Computed values

| compound | symmetry | theory | spectral extent of optical hyperbolicity [eV] | absorptive part ε2 of the interband dielectric function averaged from 800 to 2500 nm |
|---|---|---|---|---|
| NbRuTa₂ | P4/mmm | r²SCAN | 0.00 | 48 |
| Ca₃Ge₄Pd₄ | Immm | r²SCAN | 0.00 | 34 |
| BaIn₃Rh | Cmmm | r²SCAN | 0.00 | 34 |
| MgPdP | P-62m | r²SCAN | 0.00 | 23 |
| Ba₂Si₃Zn₆ | P-62m | r²SCAN | 0.13 | 15 |
| Ge₄Ir₃PtY₂ | P-4m2 | r²SCAN | 0.00 | 38 |
| AgTe₅Y₆ | C2/m | r²SCAN+rVV10 | 0.00 | 25 |
| Fe5IrPt2 | I4/mmm | r²SCAN | 0.00 | 31 |